First-principles data

## Ag2Ta4O11 (R-3c)
r2SCAN meta-GGA results
nearest neighbours (Ta–O): 1.97 Å
nearest neighbours (Ag–O): 2.55 Å